When Cu4Pd4Ba5 (Pmma, #51) is calculated with r2SCAN+rVV10, the unit-cell volume is 677.0 Å³ and the number of formula units Z is 2.

When MgCaF4 (C2/c, #15) is calculated with HSE06, the conventional cell volume (Z = 4) is 298.4 Å³.

We ran r2SCAN on AlAg4La5 (P4/mmm, #123) and found that its cell volume is 277.7 Å³ and its number of formula units Z is 1.

When ZnGeTeO6 (P312) is calculated with r2SCAN, the conventional cell volume is 97.02 Å³ and the number of atoms in the cell is 9.

We ran r2SCAN+U on FeCoLi4O6 (P1, #1) and found that its volume of the conventional unit cell is 99.12 Å³ and its number of formula units Z is 1.

When LaSbTe (P4/nmm) is calculated with r2SCAN+rVV10, the conventional cell volume (6 atoms) is 186.6 Å³ and the volume per atom is 31.10 Å³.

We ran r2SCAN+D3(BJ) on MoVS3Se (Cm, #8) and found that its unit-cell volume (Z = 2) is 217.9 Å³.

When In5Ga2ScN8 (P3m1) is calculated with r2SCAN, the unit cell volume is 231.2 Å³, the number of atoms in the cell is 16 and the volume per atom is 14.45 Å³.

We ran HSE06 on CsSnP (R3m) and found that its unit cell volume (hexagonal axes, Z = 3) is 301.9 Å³.

When ZnCdSe2 (Cm, #8) is calculated with r2SCAN+rVV10, the volume of the unit cell is 403.5 Å³ and the number of formula units Z is 4.

When chalcopyrite ZnSiAs2 is calculated with PBEsol, the unit-cell volume is 341.9 Å³, the number of formula units Z is 4 and the volume per atom is 21.37 Å³.

We ran r2SCAN on Al3CdSb3Se (R3m, #160) and found that its cell volume (hexagonal axes, 24 atoms) is 700.6 Å³ and its volume per atom is 29.19 Å³.